- silver tetrachloroaurate (#15), O substituting for Cl, site 8f at 0.12 0.02 0.41, in equilibrium with the phases into which the crystal would decompose: r²SCAN+rVV10 with HSE06 band edges formation energy (charge +1, Fermi level at VBM) 1.47 eV, formation energy (charge 0, Fermi level at VBM) 1.86 eV, formation energy (charge -1, Fermi level at VBM) 3.43 eV
- Mn2MgLiGeAs (#129): r²SCAN+DMFT at 600 K with no U on the anions and a fixed double counting, paramagnetic, from the conductivity under 0.5 eV plasma energy from the DMFT conductivity integrated up to 0.5 eV 2.26 eV
- cubic LaAlO3 (110)/Bi4Si3O12 (110) stack: r²SCAN+rVV10 ideal work of separation (W_sep) 1.36 J/m², shortest interfacial contact distance 1.88 Å, potential step due to the interface dipole 0.80 eV
- AuAgF (#156): r2SCAN average Ag Bader charge 0.54 e, average Au Bader charge 0.17 e, average F Bader charge -0.71 e
- AlAu3Ag2 (#65): r2SCAN average volume per atom 17 Å³/atom
- 2D heterostructure SnS2/SnS: HSE06 with r²SCAN's spin-orbit shift (remark: unreliable, as it has next to no gap) calculated band gap of the bottom layer 2.13 eV, calculated band gap of the top layer 2.46 eV
- Hf2Cu/AlN (10-10) interface: r²SCAN with HSE06 band edges (remark: this method failed its lab check) n-type SBH 2.35 eV, p-type SBH 3.26 eV
- rock-salt scandium monosulfide, Na substituting for Sc, 1 in 16: PBEsol ΔE_sub 0.9 eV
- Os6ReMo (#187): time-dependent LDA energy loss at the strongest EEL peak by time-dependent density functional theory 30.0 eV
- ZnCrF5 (P21/c): r²SCAN+U average spin moment per Cr atom including induced moments 3 μB
- PdRu3Y4 (#123): PBEsol average volume per atom 19 Å³/atom
- Sr/4H-SiC (000-1) interface: r²SCAN with HSE06 band edges (remark: this method failed its lab check) n-type SBH 2.84 eV, p-type SBH 0.29 eV